{"compound": "Cu2Au3Al", "space_group": "Cmmm", "method": "r2SCAN", "mean imaginary part of the interband dielectric function from 800 to 2500 nm": 29}
{"compound": "CuFe3Zr3Ge2", "space_group": "P-62m", "method": "r2SCAN", "mean imaginary part of the interband dielectric function from 800 to 2500 nm": 35}
{"compound": "Os3Pa2Si", "space_group": "R-3m", "method": "r2SCAN", "mean imaginary part of the interband dielectric function from 800 to 2500 nm": 61}
{"compound": "SnNiCe", "space_group": "Pnma", "method": "r2SCAN", "mean imaginary part of the interband dielectric function from 800 to 2500 nm": 25}
{"compound": "Ti4C2PS", "space_group": "P-6m2", "method": "r2SCAN", "mean imaginary part of the interband dielectric function from 800 to 2500 nm": 26}
{"compound": "Ga4Ti2Hf", "space_group": "I4/mmm", "method": "r2SCAN", "mean imaginary part of the interband dielectric function from 800 to 2500 nm": 22}
{"compound": "Ni2MnCr", "space_group": "I-4m2", "method": "r2SCAN", "mean imaginary part of the interband dielectric function from 800 to 2500 nm": 32}
{"compound": "SnLa4SbTe2", "space_group": "P2/m", "method": "r2SCAN+rVV10", "mean imaginary part of the interband dielectric function from 800 to 2500 nm": 4.8}
{"compound": "ScPt2Si3", "space_group": "C2/m", "method": "r2SCAN", "mean imaginary part of the interband dielectric function from 800 to 2500 nm": 23}
{"compound": "PdRu5Ta6", "space_group": "Immm", "method": "r2SCAN", "mean imaginary part of the interband dielectric function from 800 to 2500 nm": 41}
{"compound": "dititanium oxide", "space_group": "Pnnm", "method": "r2SCAN", "mean imaginary part of the interband dielectric function from 800 to 2500 nm": 29}
{"compound": "Zr2AuGe2", "space_group": "P4/mbm", "method": "r2SCAN", "mean imaginary part of the interband dielectric function from 800 to 2500 nm": 25}
{"compound": "In4IrNiSc2", "space_group": "Amm2", "method": "r2SCAN", "mean imaginary part of the interband dielectric function from 800 to 2500 nm": 33}
{"compound": "Au9AgCu2", "space_group": "P4/mmm", "method": "r2SCAN", "mean imaginary part of the interband dielectric function from 800 to 2500 nm": 14}
{"compound": "In8Ag4Sr", "space_group": "I4/mmm", "method": "r2SCAN", "mean imaginary part of the interband dielectric function from 800 to 2500 nm": 74}
{"compound": "AgSn3Se4", "space_group": "I4/mmm", "method": "r2SCAN+rVV10", "mean imaginary part of the interband dielectric function from 800 to 2500 nm": 13}
{"compound": "Hf5C4N", "space_group": "Immm", "method": "r2SCAN", "mean imaginary part of the interband dielectric function from 800 to 2500 nm": 9.6}
{"compound": "PuAc2N4", "space_group": "I4/mmm", "method": "r2SCAN", "mean imaginary part of the interband dielectric function from 800 to 2500 nm": 3.3}
{"compound": "Ga2Mg4La", "space_group": "P42/mnm", "method": "r2SCAN", "mean imaginary part of the interband dielectric function from 800 to 2500 nm": 39}
{"compound": "FeRh3Ga2", "space_group": "P4/mmm", "method": "r2SCAN", "mean imaginary part of the interband dielectric function from 800 to 2500 nm": 21}